Simulation summary

1. rhombohedral In2Ti6Si2O(PO4)12 (#148): r2SCAN bulk modulus B 79.2 GPa
2. CsGaH4 (Pnma): r2SCAN bulk modulus B 9.6 GPa
3. YPd6O8 (Fm-3m): r2SCAN bulk modulus B 157 GPa
4. monoclinic BaHfSi2O7 (#5): r2SCAN bulk modulus B 131 GPa
5. hexagonal TaMoSe2S2 (#187): r²SCAN+rVV10 bulk modulus B 39.8 GPa
6. YbCo2Ge2 (I4/mmm): r2SCAN bulk modulus B 98.5 GPa
7. monoclinic AgSO3 (#14): r2SCAN bulk modulus B 14.9 GPa
8. monoclinic CsGaTe2 (#15): r²SCAN+rVV10 bulk modulus B 21.3 GPa